Simulation summary

formula & space group & system & theory & remark & result \\
\hline
Ti₂MnFe & No. 123 & - & r2SCAN meta-GGA & - & Ti 3d contribution to N(EF) in states per eV per Ti atom 0.62; Mn 3d contribution to N(EF) in states per eV per Mn atom 0.88; Fe 3d contribution to N(EF) in states per eV per Fe atom 0.60 \\
Zn₂SnO₄ & No. 65 & europium on the zinc site (Eu_{Zn}) & r²SCAN with HSE06 band edges & further charges may be stable & number of unpaired electrons in the +1 charge state 6 \\
In3GaSe2S2 & R3m & +1% biaxial strain in the (0001) plane & N12-SX & - & calculated Eg^dir 1.390 eV \\
Sn₂Sb₂Te₄S & No. 164 & p-type carriers & HSE06 + spin-orbit coupling & - & Seebeck coefficient S at T = 300 K and doping concentration 1e+18 cm⁻³ 191 uV/K; Seebeck coefficient S at T = 300 K and doping concentration 1e+19 cm⁻³ 106 uV/K; Seebeck coefficient S at T = 300 K and doping concentration 1e+20 cm⁻³ 99 uV/K \\
YbMn2Ge2 & I4/mmm & (100) surface, 5.8 Å film & r2SCAN meta-GGA & doubtful & work function 3.83 eV \\
Y₂ScAuC & No. 123 & - & r2SCAN meta-GGA & - & main component Vzz of the EFG tensor at C -0.96 ×10²¹ V/m²; (Vxx − Vyy)/Vzz at the C site 0.00 \\
CuAu II & - & - & r2SCAN meta-GGA & - & ε2^inter(0.5 eV) 107; ε2^inter(0.75 eV) 33; ε2^inter(1 eV) 11; ε2^inter(1.25 eV) 4.2; ε2^inter(1.5 eV) 2.5; ε2^inter(2 eV) 7.4 \\
wurtzite GaN & P63mc & Ti on Ga's site & HSE06 hybrid DFT & further charges may be stable & zero-phonon line (ZPL) for hole capture at q = 0 2.99 eV; structural relaxation energy after a defect of charge 0 captures a hole 0.69 eV; average vibrational quantum for hole capture by a center of charge 0 82 meV; lower bound to the Huang-Rhys S factor for hole capture at a centre in charge state 0 8.4; classical barrier height Eb for nonradiative h⁺ capture at q = 0 1.93 eV; peak emission energy Eem for hole capture at charge 0 (if radiative) 2.30 eV \\
Mg₃SeS₂ & No. 71 & missing sulfur atom (v_{S}) & r²SCAN with HSE06 band edges & further charges may be stable & zero-phonon line (ZPL) for hole capture at q = +1 1.89 eV; average vibrational quantum for hole capture by a center of charge +1 36 meV; peak emission energy Eem for hole capture at charge +1 (if radiative) 1.13 eV \\
Ag₂BiSbSe₄ & No. 74 & missing antimony atom (v_{Sb}), growth conditions giving the lowest defect formation energy & r²SCAN with HSE06 band edges & - & midgap formation energy -0.61 eV \\
ScAs₀.₂₆₇Sb₀.₇₃₃ & No. 225 & random mixed crystal & r²SCAN+rVV10 & - & ΔE_mix 25.0 meV/atom; interaction parameter Ω 0.256 eV per shared site; calculated density 5.37 g/cm^3; V/V_Vegard − 1 0.2 % \\
CsGe₂VBr₈ & No. 147 & - & r²SCAN+U+rVV10 & - & energy above the hull (EAH) 54 meV/atom; calculated density 4.32 g/cm^3 \\